Calculated properties

| formula | symmetry | method | remark | result |
|---|---|---|---|---|
| Ir$_3$U | Pm$\bar{3}$m | HSE06 | - | cell volume V (Z = 1) 63.96 Å³; volume per atom 15.99 Å³ |
| In$_2$Ce$_3$ | Immm | PET-OMat-S (machine-learned potential) | doubtful: it relaxed to a cell whose proportions differ from the given one's by over 8% | volume of the conventional unit cell 294.7 Å³; number of atoms in the cell 10 |
| MoLi$_4$O$_5$ | I4 | r2SCANh | - | volume of the unit cell (Z = 2) 175.8 Å³ |
| SrCaTi2O6 | Pmn21 | r2SCAN | - | unit cell volume 231.6 Å³; number of atoms in the cell 20 |